When MnOF in Cmmm, no. 65 is calculated with r2SCAN+rVV10, the volume of the unit cell is 130.9 Å³, the number of atoms in the cell is 12 and the volume per atom is 10.91 Å³.

When ScTiO in P-3m1, no. 164 is calculated with DFT (r2SCAN), the volume of the unit cell (Z = 2) is 81.84 Å³.